Calculated properties

[r²SCAN] Heusler MnRh2Ge (#225): largest atomic moment = 3.87 μB, magnetisation = 1.06 T, size of the spin polarisation at Fermi level = 83 %, lead of parallel spins over the best other order = 48 meV per magnetic atom [experimental value: saturation moment per atom 1.16 μB (L2_1 Heusler)]
[GGA-PBE] scandium dioxide (#136): largest atomic moment = 0.47 μB, magnetisation = 0.30 T, size of the spin polarisation at Fermi level = 100 %, lead of parallel spins over the best other order = 29 meV per magnetic atom
[GGA-PBE] Fe3Mn3GeP2 (#189): largest atomic moment = 2.88 μB, magnetisation = 0.32 T, size of the spin polarisation at Fermi level = 6 %, lead of parallel spins over the best other order = -7 meV per magnetic atom
[GGA-PBE] VPbO3 (#99): largest atomic moment = 0.65 μB, magnetisation = 0.00 T, lead of parallel spins over the best other order = -17 meV per magnetic atom
[r²SCAN] RbFeAl2F9 (Cmmm): largest atomic moment = 3.29 μB, magnetisation = 0.00 T, lead of parallel spins over the best other order = -50 meV per magnetic atom
[r²SCAN] CrAlGe (Fdd2): largest atomic moment = 2.71 μB, magnetisation = 0.00 T, size of the spin polarisation at Fermi level = 0.0 %, lead of parallel spins over the best other order = -65 meV per magnetic atom [experimental value: CrAlGe (TiSi2 type, Fddd): saturation moment per atom 0.137 μB (5 K, spontaneous moment)]
[r²SCAN] Ni2PuSi2 (#139): largest atomic moment = 4.80 μB, magnetisation = 0.00 T, size of the spin polarisation at Fermi level = 0.0 %, lead of parallel spins over the best other order = -49 meV per magnetic atom
[r2SCAN+U] FeCuCl6 (#146): largest atomic moment = 4.04 μB, magnetisation = 0.00 T, lead of parallel spins over the best other order = -1 meV per magnetic atom
[r2SCAN+U] FeCrVO7 (P-1) (remark: the magnetic order is undecided): largest atomic moment = 3.98 μB, magnetisation = 0.00 T, lead of parallel spins over the best other order = -5 meV per magnetic atom
[r2SCAN+U] MoSi2O9As (#68): largest atomic moment = 0.42 μB, magnetisation = 0.00 T, lead of parallel spins over the best other order = -1 meV per magnetic atom
[GGA-PBE] CeTaO4 (P2/c): largest atomic moment = 0.89 μB, magnetisation = 0.00 T, lead of parallel spins over the best other order = -23 meV per magnetic atom
[r2SCAN+rVV10] Ni2Cs3O4 (#63) (remark: the magnetic order is undecided): largest atomic moment = 0.35 μB, magnetisation = 0.07 T, size of the spin polarisation at Fermi level = 100 %, lead of parallel spins over the best other order = 0.0 meV per magnetic atom
[r²SCAN] beta-manganese selenide: largest atomic moment = 4.25 μB, magnetisation = 0.00 T, lead of parallel spins over the best other order = -137.1 meV per magnetic atom
[r²SCAN] Ti2MgH7 (#71): largest atomic moment = 0.53 μB, magnetisation = 0.00 T, size of the spin polarisation at Fermi level = 0.0 %, lead of parallel spins over the best other order = -9.9 meV per magnetic atom
[r2SCAN+U] Ni3Na2O5 (#12) (remark: the magnetic order is undecided): largest atomic moment = 1.42 μB, magnetisation = 0.24 T, size of the spin polarisation at Fermi level = 100 %, lead of parallel spins over the best other order = -30 meV per magnetic atom
[r2SCAN+U] Co2Ge3O8 (#166): largest atomic moment = 2.49 μB, magnetisation = 0.00 T, lead of parallel spins over the best other order = -10 meV per magnetic atom
[r²SCAN] Al20Mn2Th (#227) (remark: the magnetic order is undecided): largest atomic moment = 2.57 μB, magnetisation = 0.15 T, size of the spin polarisation at Fermi level = 22 %
[r2SCAN+U] Ni9O8F2 (#12): largest atomic moment = 1.68 μB, lead of parallel spins over the best other order = -91 meV per magnetic atom
[r²SCAN] MnNiSr2O6 (#166) (remark: the magnetic order is undecided): largest atomic moment = 2.39 μB, magnetisation = 0.31 T, lead of parallel spins over the best other order = 1 meV per magnetic atom
[r2SCAN+rVV10] molybdenum tribromide (#167): largest atomic moment = 2.05 μB, magnetisation = 0.00 T, lead of parallel spins over the best other order = -33 meV per magnetic atom
[r2SCAN+U] CoCl3O2 (#63): largest atomic moment = 2.64 μB, magnetisation = 0.00 T, lead of parallel spins over the best other order = -20 meV per magnetic atom
[r2SCAN+rVV10] Bi2Eu4O (#139) (remark: the magnetic order is undecided): largest atomic moment = 6.82 μB, magnetisation = 1.61 T, size of the spin polarisation at Fermi level = 100 %, lead of parallel spins over the best other order = 3 meV per magnetic atom
[r2SCAN+rVV10] MnPb4Se5 (#166): largest atomic moment = 4.49 μB, magnetisation = 0.00 T, lead of parallel spins over the best other order = -3 meV per magnetic atom
[r²SCAN] Zr5CsAs3 (#63): largest atomic moment = 0.21 μB, magnetisation = 0.01 T, size of the spin polarisation at Fermi level = 26 %